First-principles data

Formula; Symmetry; Method; Remark; Result
L10 FePt; P4/mmm, no. 123; revTPSS; -; total spin moment 3.28 μB/formula unit
MoCoPt₂; P1̄, no. 2; r2SCAN; the magnetic order is undecided; net moment 1.81 μB/formula unit